{"formula": "rhombohedral Co3Te8", "sg": "R-3, No. 148", "xc": "DFT (r2SCAN)", "saturation magnetic polarisation Js [T]": 0.044, "spin polarisation at the Fermi level [%]": 88}
{"formula": "Sc2Mn4Ga3C3", "sg": "C2/c", "xc": "DFT (r2SCAN)", "saturation magnetic polarisation Js [T]": 0.12, "spin polarisation at the Fermi level [%]": 0.0}
{"formula": "trigonal Ba9In3O2", "sg": "P-3m1, No. 164", "xc": "DFT (r2SCAN)", "saturation magnetic polarisation Js [T]": 0.050, "spin polarisation at the Fermi level [%]": -37}
{"formula": "W4O4(PO4)5", "sg": "Cc", "xc": "r²SCAN+U", "saturation magnetic polarisation Js [T]": 0.024}